DFT results

CHGNet 0.3.0 (machine-learned potential) gives MnO₆Pb₂W [Fm3̄m, cubic] a unit cell volume (Z = 4) of 552.9 Å³ and a volume per atom of 13.82 Å³.

HISS gives intermetallic NiAuSn$_6$ [R$\bar{3}$] a unit cell volume (hexagonal axes) of 565.8 Å³ and a number of formula units Z of 3.

Stillinger-Weber (force field) predicts that Cd$_5$HgS$_3$Se$_3$ [Pm] has a volume of the conventional unit cell of 315.3 Å³, a number of atoms in the cell of 12 and a volume per atom of 26.28 Å³.

DFT-r2SCAN predicts that RuPt3 [Pm-3m] has a cell volume V of 59.48 Å³ and a number of atoms in the cell of 4.

r²SCAN+rVV10 predicts that Li$_2$MgBr$_4$ (lithium magnesium bromide) [I4/mmm] has a volume of the conventional unit cell of 319.9 Å³ and a number of atoms in the cell of 14.

DFT-HSE06 predicts that Au4MnTe4 [I-42m] has a volume of the conventional unit cell of 499.4 Å³ and a number of formula units Z of 2.

DFT-r2SCAN predicts that Rb2CoMnS4 [C2] has a volume of the unit cell of 425.4 Å³ and a number of atoms in the cell of 16.

DFT-PBEsol predicts that YCuSe$_2$ (yttrium copper selenide) [C2/m] has a volume of the conventional unit cell of 354.3 Å³ and a number of formula units Z of 4.

r²SCAN+D4 gives Y$_4$As$_3$ (yttrium arsenide) [R$\bar{3}$m] a cell volume V (hexagonal axes) of 558.8 Å³ and a number of formula units Z of 3.

PET-OMat-S (machine-learned potential) predicts that NaAuTe (sodium gold telluride) [P6$_3$/mmc] has a unit-cell volume (Z = 2) of 167.5 Å³.

BEEF-vdW predicts that GaBN$_2$ [P$\bar{4}$m2] has a unit cell volume (Z = 1) of 34.49 Å³.

r²SCAN-L gives intermetallic HfFe$_2$ [Fd$\bar{3}$m] a volume of the unit cell of 340.4 Å³ and a number of atoms in the cell of 24.

EAM (force field) gives Fe4Co [R-3m] a unit-cell volume (hexagonal axes) of 174.7 Å³ and a number of atoms in the cell of 15.

DFT-PBEsol predicts that B2 AlPt has a cell volume V (Z = 1) of 28.67 Å³.

DFT-PBEsol predicts that TaRuP (tantalum ruthenium phosphide) [F$\bar{4}$3m] has a cell volume V of 194.4 Å³ and a number of formula units Z of 4.

DFT-r2SCAN predicts that In$_3$Ga$_2$Te$_5$ (indium gallium telluride) [I4/mmm] has a unit cell volume of 568.3 Å³ and a number of formula units Z of 2.

PET-OMAD-S (machine-learned potential) gives In2AlP2As [P-3m1] a volume of the unit cell (Z = 1) of 117.1 Å³.

r²SCAN+rVV10 gives Zr$_2$Te$_3$F$_2$ [C2/m] a volume of the conventional unit cell of 725.8 Å³ and a number of formula units Z of 4.

DFT-r2SCAN predicts that Ba4SrCa [P2/m] has a unit cell volume of 355.3 Å³, a number of atoms in the cell of 6 and a volume per atom of 59.22 Å³.

r²SCAN+rVV10 gives MnSe2 [Pnnm] a unit cell volume (6 atoms) of 131.6 Å³ and a volume per atom of 21.93 Å³.

DFT-r2SCAN gives Na2Y2B2TeO10 [P21/c] a unit-cell volume of 410.0 Å³, a number of formula units Z of 2 and a volume per atom of 12.06 Å³.

SCAN predicts that Y$_3$PbC (yttrium lead carbide) [Pm$\bar{3}$m] has a cell volume (Z = 1) of 117.7 Å³.

r²SCAN+rVV10 gives BaSe$_3$ (barium selenide) [P$\bar{4}$2$_1$m] a cell volume of 225.4 Å³, a number of formula units Z of 2 and a volume per atom of 28.17 Å³.

DFT-r2SCAN predicts that SrAs3 [C2/m] has a unit-cell volume of 408.2 Å³, a number of formula units Z of 4 and a volume per atom of 25.51 Å³.

DFT-r2SCAN gives Y2Pt4GaAl [P-3m1] a volume of the unit cell of 149.1 Å³ and a number of atoms in the cell of 8.

DFT-r2SCAN gives Cs2PdS2 [Immm] a unit cell volume (10 atoms) of 293.6 Å³.

r²SCAN+D3(BJ)+SOC predicts that WCuAl [P3112] has a unit cell volume of 125.8 Å³ and a number of formula units Z of 3.

MACE-MPA-0+D3(BJ) (machine-learned potential) gives cubic ZrO$_2$ [Fm$\bar{3}$m] a cell volume of 135.0 Å³, a number of atoms in the cell of 12 and a volume per atom of 11.25 Å³.

DFT-r2SCAN predicts that Ca5Au4Ge [P4/mmm] has a volume of the unit cell (Z = 1) of 235.1 Å³ and a volume per atom of 23.51 Å³.

DFT-r2SCAN gives RhCu [I41/amd] a unit cell volume (8 atoms) of 101.9 Å³ and a volume per atom of 12.73 Å³.

DFT-r2SCAN predicts that NaB$_2$F$_7$ [C2] has a unit cell volume of 266.2 Å³ and a number of atoms in the cell of 20.

DFT-r2SCAN gives intermetallic PdNi$_2$AgSn$_2$ [Cmmm] a unit cell volume of 213.9 Å³ and a number of atoms in the cell of 12.